Simulation summary

Zn5Sr in P6/mmm, No. 191
functional: r2SCAN meta-GGA
plasma energy ħω_p (r2SCAN): 6.05 eV
ρ(300 K) for 8 nm × 8 nm wire from r2SCAN: 18.6 μΩ-cm
phonon-limited resistivity at 77 K from the Ziman formula (r2SCAN): 2.89 μΩ-cm
r2SCAN Drude scattering time τ at 300 K: 8.8 fs
temperature coefficient of the phonon-limited resistivity at 300 K in r2SCAN: 0.349 % per K
r2SCAN electrical resistivity anisotropy ratio (max/min): 1.62

NdSb2 (neodymium diantimonide) in Cmce, No. 64
functional: r2SCAN meta-GGA
plasma energy ħω_p (r2SCAN): 3.87 eV
ρ(300 K) for 8 nm × 8 nm wire from r2SCAN: 32.1 μΩ-cm
phonon-limited resistivity at 77 K from the Ziman formula (r2SCAN): 8.50 μΩ-cm
r2SCAN Drude scattering time τ at 300 K: 8.1 fs
temperature coefficient of the phonon-limited resistivity at 300 K in r2SCAN: 0.343 % per K
r2SCAN electrical resistivity anisotropy ratio (max/min): 20.64

K2Sb3Te6 in C2/m, No. 12
functional: r2SCAN meta-GGA
plasma energy ħω_p (r2SCAN): 1.93 eV
ρ(300 K) for 8 nm × 8 nm wire from r2SCAN: 101.0 μΩ-cm
phonon-limited resistivity at 77 K from the Ziman formula (r2SCAN): 22.93 μΩ-cm
r2SCAN Drude scattering time τ at 300 K: 12.8 fs
temperature coefficient of the phonon-limited resistivity at 300 K in r2SCAN: 0.341 % per K
r2SCAN electrical resistivity anisotropy ratio (max/min): 17.16